Eu₂CN₂F₂ [P3̄m1, no. 164]; r2SCAN; hull distance: 13 meV atom⁻¹; atomization energy per atom: 5.62 eV per atom; mass per unit volume: 5.48 g/cm3
YBa₄SbS₈ [Cmmm, no. 65]; MACE-MPA-0 (machine-learned potential); heat of formation: -1.58 eV per atom
In₃RbO₅ [Pnma, no. 62]; r²SCANh; heat of formation: -1.80 eV per atom
RuSr₃O₆ [R3̄, no. 148]; r2SCAN; bulk modulus: 98 GPa
Pd8Au2Te [C2/m]; r2SCAN; mean imaginary part of the interband dielectric function from 800 to 2500 nm: 49
Fm-3m Ag(111) on P21/c LaTaO4(100), fit 3; r²SCAN+rVV10 (remark: this method failed a lab check: work of separation); interfacial work of separation: 0.697 J/m2
cubic perovskite NbAgO₃; r²SCAN with spin–orbit coupling; undoped thermopower S at 900 K with relaxation time inversely proportional to the DOS: -1020 μV/K
MoW₃V₂ [C2/m, no. 12]; r2SCAN (remark: metallic, and in good metals electrons carry most of the heat); K/μ: 2.48; longitudinal wave speed cL: 5.46 km/s; vt: 2.80 km/s; Debye velocity: 3.14 km/s; characteristic Debye temperature Θ: 379 K; glass limit of κ_lat: 1.0 W/m-K
hexagonal FeNaCs₂F₆ [R3̄m, no. 166]; r²SCAN+U; phonon free energy Fph(50 K): 39 meV atom⁻¹; phonon free energy Fph(100 K): 35 meV atom⁻¹; phonon free energy Fph(200 K): 17 meV atom⁻¹; phonon free energy Fph(298 K): -11 meV atom⁻¹; phonon free energy Fph(600 K): -138 meV atom⁻¹; phonon free energy Fph(1000 K): -364 meV atom⁻¹
AcCuPuO6 [C2]; r2SCAN; electron effective mass along b: 8.8 m_e; electron effective mass along [100]: 16 m_e
GaZn₂Pd₄Ti [P4/mmm, no. 123]; r2SCAN; mean Bader basin volume V_Bader of Ti: 9.7 Å3; mean Bader basin volume V_Bader of Pd: 17.6 Å3; mean Bader basin volume V_Bader of Zn: 11.7 Å3; mean Bader basin volume V_Bader of Ga: 12.1 Å3
CoNiPt2 [Pmmm]; r2SCAN; zz component of the Co electric-field-gradient tensor in its principal axis system: -5.07 ×10²¹ V/m²; modulus of the cobalt nuclear quadrupole coupling e²Qq/h: 51.5 MHz; frequency of the uppermost Co NQR line: 10.7 MHz; zz component of the Ni electric-field-gradient tensor in its principal axis system: 3.12 ×10²¹ V/m²
glassy Sb₄₁Te₅₉ (at.%); r²SCAN with HSE06's shift (remark: a learned potential made the glass); refractive index at a wavelength of 1550 nm: 5.085
AlPbPt₆ [P4/mmm, no. 123]; MACE-MPA-0 (machine-learned potential); average volume per atom: 16.4 Å^3/atom
MgO, Co interstitial; DD-RSH-CAM (remark: further charges may be stable); ZPL (h⁺ capture at q = +1): 5.05 eV; relaxation energy E_rel (hole capture, initial charge +1): 1.57 eV; mean phonon energy ħω for hole capture at q = +1: 65 meV; classical energy barrier for hole capture by multiphonon emission at charge +1: 1.93 eV; peak emission energy Eem for hole capture at charge +1 (if radiative): 3.48 eV; 300 K emission peak width (FWHM) for capture of a VBM hole by the +1 charge state: 0.82 eV
MnRhTiS4 [Cm], at 300 K; r2SCAN; wavenumber below which vibrational modes carry 50% of the heat current: 60 cm^-1; wavenumber below which vibrational modes carry 90% of the heat current: 133 cm^-1